Simulation summary

DFT-r2SCAN run on Al5GaZn2 (Cmcm) finished: absolute value of eQV_zz/h at the gallium nucleus = 9.63 MHz, highest NQR transition frequency for Ga = 4.83 MHz
r2SCAN+rVV10 run on Pa2MnNa2Se6 (C2/m) finished: absolute value of eQV_zz/h at the manganese nucleus = 15.5 MHz, highest NQR transition frequency for Mn = 4.55 MHz
r2SCAN+U run on BaLuCuFeO5 (P4mm) finished: absolute value of eQV_zz/h at the lutetium nucleus = 98.1 MHz, highest NQR transition frequency for Lu = 21.0 MHz, electric field gradient (EFG) V_zz at copper nuclei = -8.27 ×10²¹ V/m², Cu quadrupolar asymmetry parameter η_Q = 0.00, absolute value of eQV_zz/h at the copper nucleus = 44.0 MHz, highest NQR transition frequency for Cu = 22.0 MHz
r2SCAN+U run on Cr3GaMn2O8 (R-3m) finished: absolute value of eQV_zz/h at the gallium nucleus = 11.1 MHz, highest NQR transition frequency for Ga = 5.54 MHz, electric field gradient (EFG) V_zz at chromium nuclei = -2.06 ×10²¹ V/m², Cr quadrupolar asymmetry parameter η_Q = 0.02, absolute value of eQV_zz/h at the chromium nucleus = 7.48 MHz, highest NQR transition frequency for Cr = 3.74 MHz
r2SCAN+rVV10 run on In2SrCl8 (P2/c) finished: absolute value of eQV_zz/h at the indium nucleus = 105 MHz, highest NQR transition frequency for In = 16.9 MHz
DFT-r2SCAN run on Ga3RhCo2Hf3 (P-62m) finished: absolute value of eQV_zz/h at the cobalt nucleus = 83.9 MHz, highest NQR transition frequency for Co = 18.0 MHz, electric field gradient (EFG) V_zz at rhodium nuclei = 10.9 ×10²¹ V/m², Rh quadrupolar asymmetry parameter η_Q = 0.00, electric field gradient (EFG) V_zz at gallium nuclei = 4.94 ×10²¹ V/m², Ga quadrupolar asymmetry parameter η_Q = 0.25
DFT-r2SCAN run on RbNaZrO3 (C2/c) finished: absolute value of eQV_zz/h at the sodium nucleus = 0.850 MHz, highest NQR transition frequency for Na = 0.462 MHz, electric field gradient (EFG) V_zz at zirconium nuclei = -5.18 ×10²¹ V/m², Zr quadrupolar asymmetry parameter η_Q = 0.93, absolute value of eQV_zz/h at the zirconium nucleus = 22.1 MHz, highest NQR transition frequency for Zr = 5.91 MHz
DFT-r2SCAN run on Sn4CuV (P4/mcc) finished: absolute value of eQV_zz/h at the copper nucleus = 7.50 MHz, highest NQR transition frequency for Cu = 3.75 MHz, electric field gradient (EFG) V_zz at tin nuclei = -15.9 ×10²¹ V/m², Sn quadrupolar asymmetry parameter η_Q = 0.45
r2SCAN+U run on VMn2Sr3O9 (P2/c) finished: absolute value of eQV_zz/h at the vanadium nucleus = 1.29 MHz, highest NQR transition frequency for V = 0.264 MHz
r2SCAN+rVV10 run on MgCsAsS3 (P2_1/m) finished: absolute value of eQV_zz/h at the arsenic nucleus = 119 MHz, highest NQR transition frequency for As = 59.8 MHz, electric field gradient (EFG) V_zz at magnesium nuclei = 0.75 ×10²¹ V/m², Mg quadrupolar asymmetry parameter η_Q = 0.41, absolute value of eQV_zz/h at the magnesium nucleus = 3.61 MHz, highest NQR transition frequency for Mg = 1.05 MHz
DFT-r2SCAN run on MgPd8Ga2 (C2/m) finished: absolute value of eQV_zz/h at the gallium nucleus = 14.7 MHz, highest NQR transition frequency for Ga = 7.87 MHz
DFT-r2SCAN run on RuCa2BaO5 (Immm) finished: absolute value of eQV_zz/h at the calcium nucleus = 2.40 MHz, highest NQR transition frequency for Ca = 0.478 MHz, electric field gradient (EFG) V_zz at ruthenium nuclei = -10.3 ×10²¹ V/m², Ru quadrupolar asymmetry parameter η_Q = 0.39, absolute value of eQV_zz/h at the ruthenium nucleus = 114 MHz, highest NQR transition frequency for Ru = 33.4 MHz